Reported measurements

composition & method & conventional cell volume [Å³] \\
\hline
Pt2Si (ZrH2 type, I4/mmm, Z = 2) & experiment & 91.43 \\
K2O (antifluorite, Fm-3m, 12 atoms per cell) & experiment & 268.2 \\